Calculated properties

- Sc₂Ge in P4/nmm: r²SCAN volume of the unit cell 123.8 Å³, number of formula units Z 2
- HfZr₂S₆ in P-31m: r2SCAN+D3(BJ) volume of the unit cell (Z = 1) 202.7 Å³, volume per atom 22.52 Å³
- SnPbGe2 in P-4m2: r²SCAN volume of the unit cell 121.6 Å³, number of atoms in the cell 4
- Hf₆FeGa₂ in P-62m: r²SCAN volume of the unit cell (9 atoms) 172.5 Å³, volume per atom 19.17 Å³
- Sm3Cr2P3 in Cmcm: GGA-PBE volume of the unit cell (Z = 4) 624.6 Å³
- V₄C₃Te in P6₃/mmc: r²SCAN volume of the unit cell (Z = 2) 179.8 Å³, volume per atom 11.24 Å³
- vacancy-ordered double perovskite Cs2HfBr6 in Fm-3m: HSE06 volume of the unit cell 1383 Å³, number of formula units Z 4, volume per atom 38.42 Å³
- PdGe₄ in P3₁21: r²SCAN volume of the unit cell (Z = 3) 273.1 Å³, volume per atom 18.21 Å³
- NaLiVF₆ in P312: GGA-PBEsol volume of the unit cell 102.0 Å³, number of atoms in the cell 9, volume per atom 11.34 Å³
- Ga₄PAs₃ in Pm: optPBE-vdW volume of the unit cell 186.0 Å³, number of formula units Z 1
- C₁₄H₆CaCuN₂O₈ in P2₁/c: r2SCAN+rVV10 volume of the unit cell (Z = 2) 671.4 Å³
- Zr₅Mn₄Ru in P4/mmm: GGA-PBEsol volume of the unit cell (10 atoms) 159.0 Å³
- GaI₃O₉ in P6₃: SevenNet-0 (machine-learned potential) volume of the unit cell 400.5 Å³, number of atoms in the cell 26, volume per atom 15.41 Å³
- Na3SbBr6 in R-3: r2SCAN+rVV10 volume of the unit cell (hexagonal axes) 914.4 Å³, number of atoms in the cell 30, volume per atom 30.48 Å³
- CsRbBr2 in P4/mmm: GGA-PBE volume of the unit cell 188.7 Å³, number of atoms in the cell 4
- tsumoite (BiTe): r2SCAN+rVV10 volume of the unit cell 419.2 Å³, number of atoms in the cell 12
- Zr₄C₃O in Pm-3m: r²SCAN volume of the unit cell 102.2 Å³, number of formula units Z 1
- Sr₂Zn₂BiSbF₂ in P4mm: r²SCAN volume of the unit cell (Z = 1) 178.5 Å³
- GeTaP₂Cl in Ima2: PET-OMAD-S (machine-learned potential) volume of the unit cell 420.3 Å³, number of atoms in the cell 20, volume per atom 21.01 Å³
- Cs₆GaSb₃ in P2₁/m: r2SCAN+rVV10 volume of the unit cell (Z = 2) 865.6 Å³
- SbSe₂ in P-3m1: r2SCAN+rVV10 volume of the unit cell 79.45 Å³, number of formula units Z 1
- K2Te in Fm-3m: PET-MAD-S 1.6 (machine-learned potential) volume of the unit cell 542.1 Å³, number of formula units Z 4
- V₁₂O₂₉ in P-1: r2SCAN+U volume of the unit cell 1000 Å³, number of atoms in the cell 82, volume per atom 12.20 Å³
- Pb2ZrNbO6 in R3m: GGA-PBE volume of the unit cell (hexagonal axes) 429.5 Å³, number of formula units Z 3, volume per atom 14.32 Å³
- Ti3Ni12Si in P4/mmm: r²SCAN volume of the unit cell (Z = 1) 178.1 Å³, volume per atom 11.13 Å³
- Cs₄IrCuC₄ in P-3m1: MACE-MPA-0 (machine-learned potential) volume of the unit cell 296.5 Å³, number of atoms in the cell 10
- CrNiSe₂ in P-3m1: GGA-PBEsol volume of the unit cell (4 atoms) 62.18 Å³
- Ba₂P₇Cl in P2₁/m: r²SCAN volume of the unit cell (Z = 2) 518.0 Å³, volume per atom 25.90 Å³
- Pd3Nb2S8 in Pbam: GGA-PBE volume of the unit cell 560.2 Å³, number of formula units Z 2, volume per atom 21.55 Å³
- Ga₄Al₂N₅Sb in Pm: PET-MAD-S 1.6 (machine-learned potential) volume of the unit cell 159.1 Å³, number of formula units Z 1
- WMoSe₂S₂ in P-6m2: r2SCAN+rVV10 volume of the unit cell 115.9 Å³, number of formula units Z 1
- Ge₂As₂STe₄ in Cm: r²SCAN volume of the unit cell 504.8 Å³, number of atoms in the cell 18